DFT results

Mn2PI (space group #164), transition: Néel
functional: PBE force theorem, mean field
MFA Néel temperature from force-theorem Jij: 855 K